First-principles data

crystal	symmetry	method	result
Ca4Th3UN8	#166	r2SCAN meta-GGA	shortest U–N bond length 2.36 Å; shortest Th–N bond length 2.46 Å; shortest Ca–N bond length 2.60 Å
Cs2KAgO2	#58	r2SCAN+rVV10	shortest Ag–O bond length 2.03 Å; shortest K–O bond length 2.82 Å; shortest Cs–O bond length 2.83 Å
Bi2FeO6	#136	r2SCAN+U	shortest Fe–O bond length 2.04 Å; shortest Bi–O bond length 2.15 Å
NdNiGe2	Cmcm	r2SCAN meta-GGA	shortest Ni–Ge bond length 2.32 Å; shortest Nd–Ge bond length 3.16 Å
Sc2AgAu	P4/mmm	r2SCAN meta-GGA	shortest Sc–Au bond length 2.93 Å; shortest Sc–Ag bond length 2.96 Å
Ag14InGa	#38	r2SCAN meta-GGA	dNN(Ag–Ag) 2.88 Å; shortest Ag–Ga bond length 2.90 Å; shortest Ag–In bond length 2.91 Å
RbTl2TaF8	#10	r2SCAN meta-GGA	shortest Ta–F bond length 1.90 Å; shortest Tl–F bond length 2.44 Å; shortest Rb–F bond length 2.80 Å
Sc4CuAgGa2	#166	r2SCAN meta-GGA	shortest Sc–Cu bond length 2.81 Å; shortest Sc–Ga bond length 2.85 Å; shortest Sc–Ag bond length 2.92 Å